DFT results

ordered In0.5Al2.5N2P (P3m1, #156) | DFT-r2SCAN | cell volume V: 166.8 Å³ | number of atoms in the cell: 12 | volume per atom: 13.90 Å³
MgZn3SeTe3 (Pmm2, #25) | DFT-PBEsol | cell volume V: 221.1 Å³ | number of formula units Z: 1
CrOs3 (P6_3/mmc, #194) | DFT-r2SCAN | cell volume V: 108.2 Å³ | number of atoms in the cell: 8
CoRhAs2P2 (Pc, #7) | DFT-PBEsol | cell volume V: 179.6 Å³ | number of formula units Z: 2